Calculated properties

Q: What does r2SCAN give for As2Gd5IO10 in C2/m?
A: The rms vibrational amplitude of Gd in the a direction at 298 K is 0.068 Å, the b-axis RMS displacement of Gd at 298 K is 0.071 Å, the r.m.s. amplitude of thermal vibration of Gd along the c-axis at T = 298 K is 0.076 Å, the rms vibrational amplitude of As in the a direction at 298 K is 0.068 Å, the b-axis RMS displacement of As at 298 K is 0.083 Å and the r.m.s. amplitude of thermal vibration of As along the c-axis at T = 298 K is 0.071 Å.

Q: What does r2SCAN give for rubidium hexafluorostannate(IV) in P-3m1?
A: The formation energy per atom is -3.0 eV per atom.

Task: estimate the PET-OMat-S+D3(BJ) (machine-learned potential) result for an Al atom occupying a Cu lattice site in orthorhombic copper metagermanate (1 in every 8 substituted) (remark: not the ground state).
Answer: substitutional energy -5.6 eV

Q: What does r2SCAN give for Cu2LaSb2 in P4/nmm?
A: The magnetization M is 0.0 Bohr magnetons per atom.

Q: What does HSE06 + SOC give for InAs0.3125P0.6875/In0.625Al0.25Ga0.125As0.875P0.125 on InP(001)?
A: The ΔEc (second layer relative to the first layer) is 0.0988 eV, the ΔEv (first layer relative to the second layer) is -0.0607 eV, the calculated band gap Eg of the first layer is 1.02 eV and the calculated band gap Eg of the second layer is 1.06 eV.

Task: estimate the r2SCAN result for C4Y3 in P4/mnc.
Answer: average volume per atom 15 Å³ per atom

Q: What does r2SCAN give for Ga3SiSr2 in Fmmm?
A: The formation energy per atom is -0.6 eV per atom.

Task: estimate the r²SCAN+rVV10 with HSE06 band edges result for rhombohedral LaAlO3(11-20) deposited on monoclinic ScNbO4(110).
Answer: ΔEv (film relative to the substrate) 0.68 eV and ΔEc (film relative to the substrate) 0.78 eV

Q: What does HSE06 give for AgCl8PbSr2 in P-1?
A: The maximum magnitude of the atomic-sphere moment μ(Ag) is 0.41 μ_B and the maximum magnitude of the atomic-sphere moment μ(Cl) is 0.13 μ_B.

Q: What does r2SCAN give for AuRu3Sc4 in P4/mmm?
A: The reflectivity at 450 nm is 38 %, the reflectivity at 550 nm is 44 %, the reflectivity at 633 nm is 54 % and the reflectivity at 650 nm is 55 %.

Task: estimate the r2SCAN result for the (001) surface of CaRh2Si2 in I4/mmm (ending in half a plane of Ca over Si).
Answer: work function Φ 2.4 eV

Task: estimate the r²SCAN + SOC result for electrons in BaSrSn in Pnma (remark: The undoped crystal's own electrons and holes change the coefficient by 10 μV/K or more up to 10¹⁹ per cm³ at 600 K and up to 10²⁰ at 900 K, and the second set's often at heavier doping and lower temperature too. Those values hang on the gap, and on giving electrons and holes the same relaxation time. r2SCAN usually makes a gap too narrow. HSE06 gives these bands a gap of 0.33 eV).
Answer: absolute Seebeck coefficient S(T = 900 K) at doping level N = 1e+18 cm⁻³ -89 μV K⁻¹, absolute Seebeck coefficient S(T = 900 K) at doping level N = 1e+19 cm⁻³ -161 μV K⁻¹, absolute Seebeck coefficient S(T = 900 K) at doping level N = 1e+20 cm⁻³ -224 μV K⁻¹ and absolute Seebeck coefficient S(T = 900 K) at doping level N = 1e+21 cm⁻³ -102 μV K⁻¹